Computed values

crystal & symmetry & theory & remark & result \\
\hline
Ca₂LaTe₄Y & P2/m, #10 & r2SCAN+rVV10 & - & volume of the conventional unit cell (Z = 1) 251.3 Å³ \\
AsB₄NP₂ & Pmm2, #25 & vdW-DF2 & - & volume of the unit cell 92.24 Å³; number of formula units Z 1 \\
As₄MgMo₂Zn & P3̄m1, #164 & MACE-MPA-0 (machine-learned potential) & doubtful: it relaxed to a cell whose proportions differ from the given one's by over 8% & unit cell volume 143.6 Å³; number of formula units Z 1; volume per atom 17.96 Å³ \\
Al₂BiN₄Sc & R3̄m, #166 & PBEsol & - & unit cell volume (hexagonal axes) 263.2 Å³; number of atoms in the cell 24 \\
Mo₉Ta₂ & P1̄, #2 & EAM (force field) & - & conventional cell volume (11 atoms) 175.7 Å³; volume per atom 15.98 Å³ \\
α-SiZr & Pnma, #62 & r2SCAN & - & conventional cell volume (8 atoms) 141.3 Å³; volume per atom 17.66 Å³ \\
LiRhIn2 & Fm-3m & r2SCAN & - & unit cell volume (Z = 4) 270.1 Å³; volume per atom 16.88 Å³ \\
NbPu₃Rb₃S₈ & R3̄m, #166 & r2SCAN+rVV10 & - & unit-cell volume (hexagonal axes) 1283 Å³; number of atoms in the cell 45 \\
defect chalcopyrite CdGa₂S₄ & I4̄, #82 & vdW-DF3-opt2 & - & unit cell volume 314.2 Å³; number of formula units Z 2; volume per atom 22.44 Å³ \\
OTl & I4/mmm, #139 & LDA & - & volume of the conventional unit cell (8 atoms) 154.6 Å³ \\
F₂HIn & P4/mmm, #123 & PBE & - & unit cell volume (4 atoms) 67.55 Å³; volume per atom 16.89 Å³ \\
BaCaCu4In2 & Pmm2 & r2SCAN & - & unit cell volume 172.0 Å³; number of atoms in the cell 8 \\
delafossite CuO₂Sc & R3̄m, #166 & PBE & - & cell volume (hexagonal axes, Z = 3) 156.5 Å³; volume per atom 13.04 Å³ \\
In₅PS₃Sb₂ & Pmm2, #25 & PET-OMat-S (machine-learned potential) & - & unit cell volume 358.9 Å³; number of atoms in the cell 11 \\
HO₃V & Cc, #9 & r2SCAN+D4 & - & conventional cell volume 182.4 Å³; number of formula units Z 4 \\
galena (PbS) & Fm-3m & PBE & - & unit cell volume (8 atoms) 216.7 Å³ \\
Ru₄ScTh & F4̄3m, #216 & r2SCAN & - & cell volume V (Z = 4) 420.7 Å³ \\
Cu₃Hg₄ & I4/mmm, #139 & optB88-vdW & doubtful: it relaxed to a cell whose proportions differ from the given one's by over 8% & unit cell volume (Z = 2) 236.7 Å³ \\
GeHfS₂Te₂ & P3̄m1, #164 & r2SCAN+rVV10 & - & volume of the unit cell 146.0 Å³; number of atoms in the cell 6 \\
AuNNi₃ & Cmcm, #63 & r2SCAN & - & unit cell volume 230.6 Å³; number of formula units Z 4 \\
CaDy₃Mn₄Si₄ & P4mm, #99 & r2SCAN & - & volume of the unit cell 233.4 Å³; number of formula units Z 1; volume per atom 19.45 Å³ \\
MgPbHg2Te4 & I-42m & optB88-vdW & - & unit cell volume 622.0 Å³; number of atoms in the cell 16; volume per atom 38.88 Å³ \\
hexagonal CW & P6̄m2, #187 & PBEsol & - & unit cell volume (Z = 1) 20.58 Å³ \\
InCuHgSiS4 & I-4 & PBEsol & - & unit cell volume (Z = 2) 329.3 Å³ \\
AgLa₃N₃ & P4/mmm, #123 & r2SCAN & - & volume of the unit cell 130.1 Å³; number of formula units Z 1; volume per atom 18.59 Å³ \\
MoN₃Y & Pmc2₁, #26 & r2SCAN-L & - & unit-cell volume (10 atoms) 130.4 Å³ \\
S₃SeTaW & P3m1, #156 & rVV10 & - & unit cell volume 119.3 Å³; number of atoms in the cell 6 \\
inverse Heusler CoGeMn₂ & F4̄3m, #216 & PBEsol & doubtful & unit cell volume 180.2 Å³; number of atoms in the cell 16 \\
CdHgMgS₄Zn & Pmm2, #25 & AM05 & - & unit-cell volume 185.0 Å³; number of formula units Z 1 \\
In2AlGaS4 & Cm & r2SCAN+D3(BJ) & - & unit cell volume 374.6 Å³; number of atoms in the cell 16 \\
K2FeVF6 & I4/mmm & r2SCAN+U & - & volume of the conventional unit cell 281.8 Å³; number of formula units Z 2 \\
CuLiSe & P6̄m2, #187 & PBEsol & - & unit cell volume 52.39 Å³; number of atoms in the cell 3; volume per atom 17.46 Å³ \\